First-principles data

At the DFT (r2SCAN) level, RbTl$_{2}$In$_{3}$F$_{12}$ (R$\bar{3}$m) shows a hull distance of 16 meV per atom, a cohesive energy (E$_{coh}$) of 3.93 eV per atom, a calculated density of 5.30 g/cm^3 and a spin-orbit-corrected formation energy per atom of -2.644 eV per atom. According to DFT (r2SCAN), Rh5GaAl2 (Pbam) has a bare Drude plasma energy of 2.85 eV, a lowest of the three principal unscreened plasma energies of 2.26 eV, a lowest plasmon energy of 19.96 eV, a −ε$_{1}$/ε$_{2}$ at 633 nm of 0.06, an opaque-surface solar absorptance α$_{sol}$ of 37 % and a T$_{lum}$ (film thickness 10 nm) of 17 %. According to r2SCAN+rVV10, the (010) facet of CuGaTeSe (Cc) (Cu termination above GaTeSe, from the bulk band edges) has a surface EA of 4.25 eV. At the DFT (r2SCAN) level, MnCoB$_{3}$ (Cmcm) shows a volume per atom of 7.7 Å³ per atom. According to r2SCAN+rVV10 shifted to the HSE06 gap, ordered CaTe$_{0.5}$S$_{0.5}$ (P6$_{3}$/mmc) has a computed offset of the absorption onset above the band gap of 0.97 eV, a threshold energy for direct absorption of 10 per micrometer of 3.31 eV, a direct absorption coefficient at 589 nm of 0.00 per μm and a theoretical maximum power conversion efficiency of a 0.5 μm thick solar cell from direct absorption of 2.2 %. At the r2SCAN + SOC level, Mg$_{2}$TiGeN$_{4}$ (Pmn2$_{1}$) shows a magnitude of the valence-band spin splitting of 0.00 meV and a conduction-band spin splitting of 0.00 meV. According to r2SCAN+rVV10, a-SiO$_{2}$-MgO-Al$_{2}$O$_{3}$ (29.6 mol% MgO and 5.8 mol% Al$_{2}$O$_{3}$, balance SiO$_{2}$) (remark: a learned potential made the glass) has an electronic dielectric constant of 2.43 and a static dielectric constant ε$_{0}$ of 6.01. At the DFT (PBEsol) level, Na$_{2}$CuAg$_{3}$Cl$_{6}$ (C2) (under biaxial strain of -2.4% in the (100) plane) shows a computed smallest direct gap of 1.049 eV. According to r2SCAN+rVV10, RbTlSiSeS$_{2}$ (C2/m) has a principal component of the electric field gradient at the rubidium site of 2.38 ×10²¹ V/m², an electric field gradient asymmetry η at the rubidium nucleus of 0.17, an absolute value of eQV_zz/h at the rubidium nucleus of 7.67 MHz, a Rb NQR frequency ν$_{NQR}$ (highest line) of 3.85 MHz, a principal component of the electric field gradient at the thallium site of -7.96 ×10²¹ V/m² and an electric field gradient asymmetry η at the thallium nucleus of 0.43. According to DFT (r2SCAN), Hf$_{6}$VSb$_{2}$ (P$\bar{6}$2m) has a N(E) within ~0.2 eV of E$_{F}$ of 0.740 states/eV per atom. At the DFT (r2SCAN) level, CsLi2Cd2F7 (Imm2) shows a volume per atom of 14.4 Å³ per atom. At the hybrid DFT (HSE06) level, a (100) surface slab of BaNi$_{2}$Si (about 10 Å thick, with strontium in place of the outermost barium) shows a workfunction of 3.17 eV. According to r2SCAN+rVV10, C$_{11}$H$_{9}$F$_{3}$N$_{4}$O$_{7}$S (P$\bar{1}$) has a mean Bader charge on carbon atoms of 0.47 e, a mean Bader charge on hydrogen atoms of 0.15 e, a mean Bader charge on oxygen atoms of -0.87 e, a mean Bader charge on nitrogen atoms of -0.48 e, a mean Bader charge on sulfur atoms of 3.53 e and a mean Bader charge on fluorine atoms of -0.68 e. At the hybrid DFT (HSE06) level, Tl$_{2}$SbOF$_{5}$ (I4mm) shows a computed minimum direct band gap of 4.24 eV, a computed SOC-corrected band gap of 4.09 eV and a computed SOC-corrected minimum direct gap of 4.09 eV. According to r2SCAN+U+rVV10, Rb$_{2}$NiBr$_{5}$ (I4mm) has an effective mass of conduction electrons within the a–b plane of 1.1 m₀ and an electron effective mass along the c axis of 17 m₀. At the r2SCAN+U level, NiCo$_{2}$F$_{6}$ (P4$_{2}$/mnm) (T = 300 K) shows a force from third-order IFCs as % of that from second-order IFCs at classical thermal displacements of 21, a four-phonon share of heat-carrying phonon scattering in per cent of 10 and a coherences' conductivity κ$_{C}$ as a percentage of total lattice thermal conductivity of 7. At the r2SCAN+rVV10 level, C$_{9}$H$_{9}$CuNO$_{2}$S (P$\bar{1}$) shows an electron mass 18° off the ab-plane normal of 12 m₀. At the HSE06+D3 level, TlAu$_{2}$GaS$_{4}$ (I$\bar{4}$) shows a net spin moment of 0.00 μB/atom. According to r2SCAN+rVV10, TlAgIrBr$_{6}$ (P312) has a shortest Ir–Br bond length of 2.49 Å, a shortest Ag–Br bond length of 2.78 Å and a shortest Tl–Br bond length of 3.14 Å. At the DFT (r2SCAN) level, Mo4Fe2N (Fd-3m) shows a shortest Mo–N bond length of 2.13 Å and a shortest Mo–Fe bond length of 2.45 Å. At the r2SCAN with HSE06 band edges level, O on P's site in CdAsP (I212121) (in the growth that favours it most) (remark: further charges may be stable) shows a formation energy in the +1 charge state with the Fermi level at the valence band maximum of 1.54 eV and a formation energy in the -1 charge state with the Fermi level at the valence band maximum of 3.67 eV. According to HSE06 + SOC, the GaAsP (P content 75%)–AlAsP (P content 68.75%) heterointerface, pseudomorphic on GaP(001) has a barrier height for electrons going from GaAs$_{0.25}$P$_{0.75}$ to AlAs$_{0.3125}$P$_{0.6875}$ of -0.584 eV, a barrier height for holes going from GaAs$_{0.25}$P$_{0.75}$ to AlAs$_{0.3125}$P$_{0.6875}$ of 0.539 eV, a computed energy gap of GaAs$_{0.25}$P$_{0.75}$ of 1.987 eV and a computed energy gap of AlAs$_{0.3125}$P$_{0.6875}$ of 1.942 eV. According to r2SCAN with HSE06 band edges, Sr$_{2}$TaN$_{3}$ (Cmc2$_{1}$) has a p-type limit of E$_{F}$ − E$_{V}$ of 0.50 eV and an n-type doping limit below the CBM of -0.50 eV. At the DFT (r2SCAN) level, Sr$_{6}$Ca$_{2}$La (P$\bar{1}$) shows a calculated density of 2.70 g/cm^3. At the DFT (PBEsol) level, cubic antiperovskite Sr3GeO (Pm-3m) (remark: doubtful) shows a lowest zone-center optical phonon frequency (negative if imaginary) of 69.24 cm^-1. According to r2SCAN+DMFT at 600 K with a fixed double counting, Heusler Ir2MnAl (Fm-3m) (double counting: fixed, kelvin: 600) has a magnetic-ion character at the poorer band edge in DMFT, set to 0 if gapless or if a wide band determines the gap of 0.00 %. According to DFT (r2SCAN), Ta$_{3}$C (R$\bar{3}$m) has a D(E$_{F}$) of 0.44 per eV per atom. At the r2SCAN shifted to the HSE06 gap level, KBa$_{2}$LaF$_{8}$ (I$\bar{4}$m2) shows a threshold energy for direct absorption of 1 per micrometer of 9.01 eV, a computed offset of the absorption onset above the band gap of 0.13 eV, a threshold energy for direct absorption of 10 per micrometer of 9.12 eV, a direct absorption coefficient at 589 nm of 0.00 per μm and a theoretical maximum power conversion efficiency of a 0.5 μm thick solar cell from direct absorption of 0.0 %. According to DFT (r2SCAN), tetragonal Cu$_{2}$S has a modulus of rigidity (G) of 32.2 GPa, a Young's modulus of 87.5 GPa, a Poisson's ratio of 0.36, a calculated density of 6.05 g/cm^3, a K of 102 GPa and a universal anisotropy of 0.29. In experiments on Cu2S (P43212), the density is 5.93 g/cm³ (tetragonal, quenched high-pressure form, specific gravity). At the DFT (r2SCAN) level, the (010) surface of Zr3Rh7Si4 (C2/m) (ending in Zr3Rh7Si4 over Zr3Rh7Si4) shows a surface energy σ of 2.33 J m⁻². According to DFT (r2SCAN), Fe$_{2}$Pt$_{9}$Au (P4/mmm) has an ω$_{p}$ of 5.12 eV, a √⟨v_F²⟩ of 4.61 ×10⁵ m/s, a figure of merit ρ$_{0λ}$ of 10.1 ×10⁻¹⁶ Ω m², a ħω_p,min of 4.47 eV, a highest plasma frequency ω$_{p}$ in any direction of 5.42 eV and a ρλ along the most favorable axis of 8.97 ×10⁻¹⁶ Ω m². According to r2SCAN+rVV10, C$_{10}$H$_{8}$N$_{12}$O$_{2}$Zn$_{2}$ (C2/c) has an absolute value of eQV_zz/h at the oxygen nucleus of 8.38 MHz and an O NQR frequency ν$_{NQR}$ (highest line) of 2.26 MHz.